First-principles data

crystal, symmetry, functional, result
monoclinic Mn2Cu3Cl10, C2/m, r2SCAN, density 3.52 g/cm³; energy above competing phases 62 meV/atom; cohesive energy 3.11 eV/atom; states at Fermi level 0.54 per eV per atom
Yb3Mg3GaAl2, P-62m, r2SCAN, density 5.56 g/cm³; cohesive energy 2.67 eV/atom; states at Fermi level 1.089 per eV per atom
cubic PtLaAs, F-43m, r2SCAN+D4, density 9.42 g/cm³; energy above competing phases 527 meV/atom; states at Fermi level 0.08 per eV per atom
tetragonal RuBaBH, P4/nmm, r2SCAN, density 5.64 g/cm³; energy above competing phases 36 meV/atom; cohesive energy 4.65 eV/atom; states at Fermi level 0.28 per eV per atom
tetragonal MnLa3N5, I4/mcm, r2SCAN, density 6.81 g/cm³; energy above competing phases -5 meV/atom; cohesive energy 5.57 eV/atom; states at Fermi level 0.36 per eV per atom
trigonal Co3Ta2MgSb3, P3m1, PBE, density 9.58 g/cm³; energy above competing phases -56 meV/atom; cohesive energy 4.86 eV/atom; states at Fermi level 0.27 per eV per atom
monoclinic GeHCl2F, P21/c, r2SCAN+D4, density 2.55 g/cm³; energy above competing phases 17 meV/atom
tetragonal Cs4ICl3, P4/mmm, r2SCAN+rVV10, density 4.28 g/cm³; energy above competing phases 17 meV/atom; cohesive energy 3.25 eV/atom